Calculated properties

According to DFT (r2SCAN), La2RhPtZn4 in Amm2 has an average volume of lanthanum atoms by Bader partitioning of 22.1 Å^3, an average volume of rhodium atoms by Bader partitioning of 21.4 Å^3, an average volume of platinum atoms by Bader partitioning of 24.0 Å^3 and an average volume of zinc atoms by Bader partitioning of 17.5 Å^3.
At the DFT (r2SCAN) level, Sr2Pd2Ge in Fdd2, orthorhombic shows an average volume of strontium atoms by Bader partitioning of 20.0 Å^3, an average volume of palladium atoms by Bader partitioning of 26.5 Å^3 and an average volume of germanium atoms by Bader partitioning of 26.7 Å^3.